DFT-r2SCAN predicts that La3Pt2Ga4 (space group C2/m) has a states at the Fermi level per eV per atom of its element (La 5d) of 0.83, a states at the Fermi level per eV per atom of its element (La 4f) of 0.093, a states at the Fermi level per eV per atom of its element (Pt 5d) of 0.23, a states at the Fermi level per eV per atom of its element (Ga 4s) of 0.041 and a states at the Fermi level per eV per atom of its element (Ga 4p) of 0.53. DFT-r2SCAN predicts that InMgNa2 (space group F-43m) has a states at the Fermi level per eV per atom of its element (In 5s) of 0.030 and a states at the Fermi level per eV per atom of its element (In 5p) of 1.29. DFT-r2SCAN gives SnZnIrCa (space group C2/m) a states at the Fermi level per eV per atom of its element (Ca 3d) of 0.34, a states at the Fermi level per eV per atom of its element (Ir 5d) of 0.48, a states at the Fermi level per eV per atom of its element (Zn 3d) of 0.015, a states at the Fermi level per eV per atom of its element (Sn 5s) of 0.056 and a states at the Fermi level per eV per atom of its element (Sn 5p) of 0.51. r2SCAN+rVV10 gives Sc5SbTe5 (space group C2/m) a states at the Fermi level per eV per atom of its element (Sc 3d) of 0.77, a states at the Fermi level per eV per atom of its element (Sb 5s) of 0.003, a states at the Fermi level per eV per atom of its element (Sb 5p) of 0.065, a states at the Fermi level per eV per atom of its element (Te 5s) of 0.002 and a states at the Fermi level per eV per atom of its element (Te 5p) of 0.057. DFT-r2SCAN predicts that Ir6MoTa (space group P-6m2) has a states at the Fermi level per eV per atom of its element (Ta 5d) of 0.15, a states at the Fermi level per eV per atom of its element (Mo 4d) of 0.61 and a states at the Fermi level per eV per atom of its element (Ir 5d) of 0.41. DFT-r2SCAN gives Zn4Cu5 (space group I4/mmm) a states at the Fermi level per eV per atom of its element (Cu 3d) of 0.078 and a states at the Fermi level per eV per atom of its element (Zn 3d) of 0.007. DFT-r2SCAN gives GaCu2La3 (space group Cmmm) a states at the Fermi level per eV per atom of its element (La 5d) of 1.15, a states at the Fermi level per eV per atom of its element (La 4f) of 0.11, a states at the Fermi level per eV per atom of its element (Cu 3d) of 0.16, a states at the Fermi level per eV per atom of its element (Ga 4s) of 0.037 and a states at the Fermi level per eV per atom of its element (Ga 4p) of 0.42. DFT-r2SCAN gives PdRh3La4 (space group Pmm2) a states at the Fermi level per eV per atom of its element (La 5d) of 0.46, a states at the Fermi level per eV per atom of its element (La 4f) of 0.046, a states at the Fermi level per eV per atom of its element (Rh 4d) of 0.12 and a states at the Fermi level per eV per atom of its element (Pd 4d) of 0.056. DFT-r2SCAN predicts that AuIrMg2 (space group P4/mmm) has a states at the Fermi level per eV per atom of its element (Ir 5d) of 0.47 and a states at the Fermi level per eV per atom of its element (Au 5d) of 0.095. DFT-r2SCAN gives ScMgGa4 (space group Immm) a states at the Fermi level per eV per atom of its element (Sc 3d) of 0.91, a states at the Fermi level per eV per atom of its element (Ga 4s) of 0.048 and a states at the Fermi level per eV per atom of its element (Ga 4p) of 0.21. DFT-r2SCAN predicts that SrRhPdSn2 (space group P4/nmm) has a states at the Fermi level per eV per atom of its element (Sr 4d) of 0.49, a states at the Fermi level per eV per atom of its element (Rh 4d) of 0.54, a states at the Fermi level per eV per atom of its element (Pd 4d) of 0.25, a states at the Fermi level per eV per atom of its element (Sn 5s) of 0.056 and a states at the Fermi level per eV per atom of its element (Sn 5p) of 0.53. DFT-r2SCAN predicts that AuIr2Ca8 (space group Cm) has a states at the Fermi level per eV per atom of its element (Ca 3d) of 0.32, a states at the Fermi level per eV per atom of its element (Ir 5d) of 0.17 and a states at the Fermi level per eV per atom of its element (Au 5d) of 0.032. DFT-r2SCAN gives Zn3Mo (space group Pm-3m) a states at the Fermi level per eV per atom of its element (Mo 4d) of 0.61 and a states at the Fermi level per eV per atom of its element (Zn 3d) of 0.011. DFT-r2SCAN predicts that Sn3Ir4Sr2Ge (space group P-4m2) has a states at the Fermi level per eV per atom of its element (Sr 4d) of 0.36, a states at the Fermi level per eV per atom of its element (Ir 5d) of 0.44, a states at the Fermi level per eV per atom of its element (Sn 5s) of 0.056, a states at the Fermi level per eV per atom of its element (Sn 5p) of 0.33, a states at the Fermi level per eV per atom of its element (Ge 4s) of 0.047 and a states at the Fermi level per eV per atom of its element (Ge 4p) of 0.49. DFT-r2SCAN gives InAu4Ag3Ba2 (space group P-4m2) a states at the Fermi level per eV per atom of its element (Ba 5d) of 0.42, a states at the Fermi level per eV per atom of its element (Ag 4d) of 0.033, a states at the Fermi level per eV per atom of its element (Au 5d) of 0.057, a states at the Fermi level per eV per atom of its element (In 5s) of 0.054 and a states at the Fermi level per eV per atom of its element (In 5p) of 0.74. DFT-r2SCAN predicts that Zn6Ti (space group R-3m) has a states at the Fermi level per eV per atom of its element (Ti 3d) of 1.90 and a states at the Fermi level per eV per atom of its element (Zn 3d) of 0.013.